First-principles data

- Na2CoSn5 (C2, monoclinic): PBEsol unit-cell volume 800.3 Å³, number of atoms in the cell 32, volume per atom 25.01 Å³
- MnWAl2 (P4/mmm, tetragonal): PET-OMat-S (machine-learned potential) unit cell volume (Z = 1) 58.07 Å³, volume per atom 14.52 Å³
- Cu4Fe2SiGeS8 (Pm, monoclinic): HSE06 unit cell volume (16 atoms) 299.8 Å³
- BaFe2HfO6 (R3): PET-OMat-S (machine-learned potential) conventional cell volume (hexagonal axes, Z = 3) 385.8 Å³
- RhBrCl2 (C2/m, monoclinic): r2SCAN+rVV10 conventional cell volume 369.8 Å³, number of formula units Z 4, volume per atom 23.11 Å³
- AgBO2 (C2/c): r2SCAN+rVV10 volume of the unit cell (Z = 4) 191.7 Å³
- Li2BiCuCl6 (R3, rhombohedral): r2SCAN+rVV10 volume of the conventional unit cell (hexagonal axes) 656.7 Å³, number of atoms in the cell 30
- sulvanite-type Cu3VTe4 (P-43m): AM05 cell volume (Z = 1) 203.0 Å³
- K2PbH2S3 (P1, triclinic): r2SCAN+rVV10 unit cell volume (8 atoms) 188.2 Å³, volume per atom 23.53 Å³
- SnSeS (Imma): PBE cell volume V 630.7 Å³, number of atoms in the cell 24
- Cu3Al5 (P-6m2): HSE06 unit cell volume 114.8 Å³, number of atoms in the cell 8, volume per atom 14.35 Å³
- NiBi2 (Pbcm, orthorhombic): r2SCAN+rVV10 cell volume (Z = 4) 287.8 Å³
- Mg2ZnN2 (I4/mmm, tetragonal): PET-MAD-S 1.6 (machine-learned potential) unit cell volume 118.6 Å³, number of atoms in the cell 10
- K3Rb3H4Br2 (C2, monoclinic): HISS unit cell volume 727.5 Å³, number of formula units Z 2
- Ca2UMoO6 (P21/c): r2SCAN+U conventional cell volume 267.2 Å³, number of atoms in the cell 20, volume per atom 13.36 Å³
- kamiokite (Fe2Mo3O8): PBEsol volume of the conventional unit cell (Z = 2) 280.3 Å³